revPBE+D3 predicts that alpha-titanium has a cell volume V (2 atoms) of 32.14 Å³ and a volume per atom of 16.07 Å³.
PET-OMat-S (machine-learned potential) predicts that rhombohedral perovskite lanthanum aluminum oxide has a cell volume V (hexagonal axes, Z = 6) of 334.2 Å³ and a volume per atom of 11.14 Å³.
DFT (r2SCAN) gives NiHg$_{4}$ (Im-3m) a cell volume V (10 atoms) of 224.2 Å³ and a volume per atom of 22.42 Å³.
r²SCAN+rVV10 gives zirconium(IV) oxynitrate (P2$_{1}$/c) a cell volume V (Z = 2) of 246.0 Å³.
DFT (r2SCAN) predicts that MgTi$_{5}$Ga$_{3}$ (P6$_{3}$/mcm) has a cell volume V (18 atoms) of 292.0 Å³ and a volume per atom of 16.22 Å³.
PET-OMat-S (machine-learned potential) gives Mn$_{5}$Fe$_{2}$Ni$_{7}$ (P4/mmm) a cell volume V of 169.1 Å³ and a number of formula units Z of 1.
DFT (r2SCAN) gives AlPO4 (P2221) a cell volume V (Z = 2) of 172.0 Å³ and a volume per atom of 14.33 Å³.
DFT (PBEsol) gives Ba2CaWO6 (I4/m) a cell volume V of 292.1 Å³ and a number of formula units Z of 2.
r²SCAN+D3(BJ) gives sodium tetrachlorozincate (Cmmm) a cell volume V (14 atoms) of 320.7 Å³ and a volume per atom of 22.91 Å³.
DFT (r2SCAN) predicts that MgAu$_{5}$Ga (P4/mmm) has a cell volume V (7 atoms) of 125.4 Å³.
PW91 predicts that CuTaO3 (R-3c) has a cell volume V (hexagonal axes, 30 atoms) of 338.4 Å³.
DFT (r2SCAN) gives Pb$_{4}$CdS$_{4}$Se (R3m) a cell volume V (hexagonal axes, 30 atoms) of 775.6 Å³ and a volume per atom of 25.85 Å³.